* Pd3Bi2Se2 [C2/m], electrons: HSE06 + spin-orbit coupling Seebeck coefficient at 300 K (doping 1e+18 per cm³) -5 μV/K, Seebeck coefficient at 300 K (doping 1e+19 per cm³) -5 μV/K, Seebeck coefficient at 300 K (doping 1e+20 per cm³) -4 μV/K, Seebeck coefficient at 300 K (doping 1e+21 per cm³) 0 μV/K
* AlTe [P63/mmc], valence-band holes: r²SCAN + spin-orbit coupling (remark: The undoped crystal's own electrons and holes change the coefficient by 10 μV/K or more up to 10¹⁸ per cm³ at 900 K, and the second set's often at heavier doping and lower temperature too. Those values hang on the gap, and on giving electrons and holes the same relaxation time. r2SCAN usually makes a gap too narrow. HSE06 gives these bands a gap of 1.38 eV) Seebeck coefficient at 300 K (doping 1e+18 per cm³) 421 μV/K, Seebeck coefficient at 300 K (doping 1e+19 per cm³) 230 μV/K, Seebeck coefficient at 300 K (doping 1e+20 per cm³) 79 μV/K
* Ba2NbN3 [C2/c], holes: r²SCAN + spin-orbit coupling Seebeck coefficient at 300 K (doping 1e+18 per cm³) 645 μV/K, Seebeck coefficient at 300 K (doping 1e+19 per cm³) 448 μV/K, Seebeck coefficient at 300 K (doping 1e+20 per cm³) 261 μV/K, Seebeck coefficient at 300 K (doping 1e+21 per cm³) 112 μV/K
* GeTe [Pnma], valence-band holes: HSE06 + spin-orbit coupling Seebeck coefficient at 300 K (doping 1e+18 per cm³) 416 μV/K, Seebeck coefficient at 300 K (doping 1e+19 per cm³) 225 μV/K, Seebeck coefficient at 300 K (doping 1e+20 per cm³) 81 μV/K, Seebeck coefficient at 300 K (doping 1e+21 per cm³) 26 μV/K
* SiO2 [C2221], valence-band holes: r²SCAN + spin-orbit coupling Seebeck coefficient at 300 K (doping 1e+18 per cm³) 699 μV/K, Seebeck coefficient at 300 K (doping 1e+19 per cm³) 501 μV/K, Seebeck coefficient at 300 K (doping 1e+20 per cm³) 303 μV/K, Seebeck coefficient at 300 K (doping 1e+21 per cm³) 113 μV/K
* double perovskite MgBa2TeO6, conduction-band electrons: r²SCAN + spin-orbit coupling Seebeck coefficient at 300 K (doping 1e+18 per cm³) -367 μV/K, Seebeck coefficient at 300 K (doping 1e+19 per cm³) -180 μV/K, Seebeck coefficient at 300 K (doping 1e+20 per cm³) -53 μV/K
* Ba2La2O5 [Pnma], holes: r²SCAN + spin-orbit coupling Seebeck coefficient at 300 K (doping 1e+18 per cm³) 656 μV/K, Seebeck coefficient at 300 K (doping 1e+19 per cm³) 459 μV/K, Seebeck coefficient at 300 K (doping 1e+20 per cm³) 275 μV/K, Seebeck coefficient at 300 K (doping 1e+21 per cm³) 126 μV/K
* ScAgSn [P-62m], holes: HSE06 + spin-orbit coupling Seebeck coefficient at 300 K (doping 1e+18 per cm³) -17 μV/K, Seebeck coefficient at 300 K (doping 1e+19 per cm³) -17 μV/K, Seebeck coefficient at 300 K (doping 1e+20 per cm³) -17 μV/K, Seebeck coefficient at 300 K (doping 1e+21 per cm³) 27 μV/K
* CdCu2GeSe3S [Cm], valence-band holes: r²SCAN + spin-orbit coupling (remark: The undoped crystal's own electrons and holes change the coefficient by 10 μV/K or more up to 10¹⁹ per cm³ at 600 K and up to 10²⁰ at 900 K, and the second set's often at heavier doping and lower temperature too. Those values, of which some even have their sign reversed, hang on the gap, and on giving electrons and holes the same relaxation time. r2SCAN usually makes a gap too narrow. HSE06 gives these bands a gap of 0.97 eV) Seebeck coefficient at 300 K (doping 1e+18 per cm³) 524 μV/K, Seebeck coefficient at 300 K (doping 1e+19 per cm³) 336 μV/K, Seebeck coefficient at 300 K (doping 1e+20 per cm³) 178 μV/K, Seebeck coefficient at 300 K (doping 1e+21 per cm³) 66 μV/K
* AlGa2Sb3 [I-4m2], valence-band holes: HSE06 + spin-orbit coupling Seebeck coefficient at 300 K (doping 1e+18 per cm³) 400 μV/K, Seebeck coefficient at 300 K (doping 1e+19 per cm³) 211 μV/K, Seebeck coefficient at 300 K (doping 1e+20 per cm³) 73 μV/K
* Y2GeO5 [C2/c], conduction-band electrons: HSE06 + spin-orbit coupling Seebeck coefficient at 300 K (doping 1e+18 per cm³) -394 μV/K, Seebeck coefficient at 300 K (doping 1e+19 per cm³) -204 μV/K, Seebeck coefficient at 300 K (doping 1e+20 per cm³) -64 μV/K
* PdAl [P213], holes: r²SCAN + spin-orbit coupling (remark: The undoped crystal's own electrons and holes change the coefficient by 10 μV/K or more up to 10²¹ per cm³ at 300 K, up to 10²¹ at 600 K and up to 10²¹ at 900 K, and the second set's often at heavier doping and lower temperature too. Those values hang on the overlap, and on giving electrons and holes the same relaxation time. HSE06 gives these bands no gap) Seebeck coefficient at 300 K (doping 1e+18 per cm³) 13 μV/K, Seebeck coefficient at 300 K (doping 1e+19 per cm³) 13 μV/K, Seebeck coefficient at 300 K (doping 1e+20 per cm³) 13 μV/K, Seebeck coefficient at 300 K (doping 1e+21 per cm³) 15 μV/K
* Y3LiSi2O8F2 [C2/c], conduction-band electrons: r²SCAN + spin-orbit coupling Seebeck coefficient at 300 K (doping 1e+18 per cm³) -480 μV/K, Seebeck coefficient at 300 K (doping 1e+19 per cm³) -286 μV/K, Seebeck coefficient at 300 K (doping 1e+20 per cm³) -117 μV/K, Seebeck coefficient at 300 K (doping 1e+21 per cm³) -43 μV/K
* Be2ZnTe3 [Cc], conduction-band electrons: r²SCAN + spin-orbit coupling Seebeck coefficient at 300 K (doping 1e+18 per cm³) -493 μV/K, Seebeck coefficient at 300 K (doping 1e+19 per cm³) -301 μV/K, Seebeck coefficient at 300 K (doping 1e+20 per cm³) -145 μV/K, Seebeck coefficient at 300 K (doping 1e+21 per cm³) -41 μV/K
* Nd4O4Se3 [Amm2], valence-band holes: HSE06 Seebeck coefficient at 300 K (doping 1e+18 per cm³) 625 μV/K, Seebeck coefficient at 300 K (doping 1e+19 per cm³) 427 μV/K, Seebeck coefficient at 300 K (doping 1e+20 per cm³) 233 μV/K, Seebeck coefficient at 300 K (doping 1e+21 per cm³) 66 μV/K
* Ba2Mg2Sb3 [C2/m], electrons: HSE06 + spin-orbit coupling Seebeck coefficient at 300 K (doping 1e+18 per cm³) -498 μV/K, Seebeck coefficient at 300 K (doping 1e+19 per cm³) -301 μV/K, Seebeck coefficient at 300 K (doping 1e+20 per cm³) -115 μV/K
* TiHfO4 [I-4m2], valence-band holes: HSE06 + spin-orbit coupling Seebeck coefficient at 300 K (doping 1e+18 per cm³) 676 μV/K, Seebeck coefficient at 300 K (doping 1e+19 per cm³) 478 μV/K, Seebeck coefficient at 300 K (doping 1e+20 per cm³) 283 μV/K, Seebeck coefficient at 300 K (doping 1e+21 per cm³) 114 μV/K
* Ca2LaTaN4 [Pmn21], holes: r²SCAN + spin-orbit coupling Seebeck coefficient at 300 K (doping 1e+18 per cm³) 640 μV/K, Seebeck coefficient at 300 K (doping 1e+19 per cm³) 442 μV/K, Seebeck coefficient at 300 K (doping 1e+20 per cm³) 246 μV/K, Seebeck coefficient at 300 K (doping 1e+21 per cm³) 82 μV/K
* Cs2GeF6 [Fm-3m], holes: HSE06 + spin-orbit coupling (remark: The holes are so heavy that they may hop rather than move in bands, which the calculation assumes) Seebeck coefficient at 300 K (doping 1e+18 per cm³) 866 μV/K, Seebeck coefficient at 300 K (doping 1e+19 per cm³) 668 μV/K, Seebeck coefficient at 300 K (doping 1e+20 per cm³) 470 μV/K, Seebeck coefficient at 300 K (doping 1e+21 per cm³) 270 μV/K
* Zn4Se3S [R3m], valence-band holes: r²SCAN + spin-orbit coupling Seebeck coefficient at 300 K (doping 1e+18 per cm³) 442 μV/K, Seebeck coefficient at 300 K (doping 1e+19 per cm³) 254 μV/K, Seebeck coefficient at 300 K (doping 1e+20 per cm³) 111 μV/K
* monoclinic ZrO2, valence-band holes: HSE06 + spin-orbit coupling Seebeck coefficient at 300 K (doping 1e+18 per cm³) 680 μV/K, Seebeck coefficient at 300 K (doping 1e+19 per cm³) 482 μV/K, Seebeck coefficient at 300 K (doping 1e+20 per cm³) 287 μV/K, Seebeck coefficient at 300 K (doping 1e+21 per cm³) 103 μV/K
* K2AlF5 [P4/mmm], holes: r²SCAN + spin-orbit coupling (remark: The holes are so heavy that they may hop rather than move in bands, which the calculation assumes) Seebeck coefficient at 300 K (doping 1e+18 per cm³) 764 μV/K, Seebeck coefficient at 300 K (doping 1e+19 per cm³) 566 μV/K, Seebeck coefficient at 300 K (doping 1e+20 per cm³) 369 μV/K, Seebeck coefficient at 300 K (doping 1e+21 per cm³) 178 μV/K
* Pb2KBr5 [I4/mcm], valence-band holes: r²SCAN + spin-orbit coupling Seebeck coefficient at 300 K (doping 1e+18 per cm³) 714 μV/K, Seebeck coefficient at 300 K (doping 1e+19 per cm³) 516 μV/K, Seebeck coefficient at 300 K (doping 1e+20 per cm³) 320 μV/K, Seebeck coefficient at 300 K (doping 1e+21 per cm³) 134 μV/K
* DyCsS2 [P63/mmc], valence-band holes: r²SCAN + spin-orbit coupling Seebeck coefficient at 300 K (doping 1e+18 per cm³) 576 μV/K, Seebeck coefficient at 300 K (doping 1e+19 per cm³) 378 μV/K, Seebeck coefficient at 300 K (doping 1e+20 per cm³) 190 μV/K, Seebeck coefficient at 300 K (doping 1e+21 per cm³) 65 μV/K
* Ag5PS4Cl2 [Amm2], electrons: r²SCAN + spin-orbit coupling Seebeck coefficient at 300 K (doping 1e+18 per cm³) -323 μV/K, Seebeck coefficient at 300 K (doping 1e+19 per cm³) -144 μV/K, Seebeck coefficient at 300 K (doping 1e+20 per cm³) -39 μV/K
* Mg2CaN2 [P-3m1], valence-band holes: r²SCAN + spin-orbit coupling Seebeck coefficient at 300 K (doping 1e+18 per cm³) 594 μV/K, Seebeck coefficient at 300 K (doping 1e+19 per cm³) 400 μV/K, Seebeck coefficient at 300 K (doping 1e+20 per cm³) 231 μV/K, Seebeck coefficient at 300 K (doping 1e+21 per cm³) 109 μV/K
* Cd2Na14O9 [P-3], conduction-band electrons: HSE06 + spin-orbit coupling Seebeck coefficient at 300 K (doping 1e+18 per cm³) -365 μV/K, Seebeck coefficient at 300 K (doping 1e+19 per cm³) -178 μV/K, Seebeck coefficient at 300 K (doping 1e+20 per cm³) -53 μV/K
* Y2SrSi2S8 [Cc], valence-band holes: r²SCAN + spin-orbit coupling (remark: The holes are so heavy that they may hop rather than move in bands, which the calculation assumes) Seebeck coefficient at 300 K (doping 1e+18 per cm³) 693 μV/K, Seebeck coefficient at 300 K (doping 1e+19 per cm³) 494 μV/K, Seebeck coefficient at 300 K (doping 1e+20 per cm³) 295 μV/K
* CrCdO4 [Cmcm], valence-band holes: HSE06 + spin-orbit coupling Seebeck coefficient at 300 K (doping 1e+18 per cm³) 537 μV/K, Seebeck coefficient at 300 K (doping 1e+19 per cm³) 341 μV/K, Seebeck coefficient at 300 K (doping 1e+20 per cm³) 160 μV/K, Seebeck coefficient at 300 K (doping 1e+21 per cm³) 71 μV/K
* Sr3Al2Ge4 [C2/m], holes: HSE06 + spin-orbit coupling Seebeck coefficient at 300 K (doping 1e+18 per cm³) 6 μV/K, Seebeck coefficient at 300 K (doping 1e+19 per cm³) 38 μV/K, Seebeck coefficient at 300 K (doping 1e+20 per cm³) 56 μV/K, Seebeck coefficient at 300 K (doping 1e+21 per cm³) 28 μV/K
* corundum-type Ta2Mg4O9, conduction-band electrons: r²SCAN + spin-orbit coupling Seebeck coefficient at 300 K (doping 1e+18 per cm³) -544 μV/K, Seebeck coefficient at 300 K (doping 1e+19 per cm³) -348 μV/K
* SnTeSe4 [P2/m], electrons: r²SCAN + spin-orbit coupling (remark: The undoped crystal's own electrons and holes change the coefficient by 10 μV/K or more up to 10¹⁹ per cm³ at 300 K, up to 10²⁰ at 600 K and up to 10²⁰ at 900 K, and the second set's often at heavier doping and lower temperature too. Those values, of which some even have their sign reversed, hang on the overlap, and on giving electrons and holes the same relaxation time. r2SCAN can close a real gap. HSE06 gives these bands a gap of 0.22 eV) Seebeck coefficient at 300 K (doping 1e+18 per cm³) 48 μV/K, Seebeck coefficient at 300 K (doping 1e+19 per cm³) 20 μV/K, Seebeck coefficient at 300 K (doping 1e+20 per cm³) -52 μV/K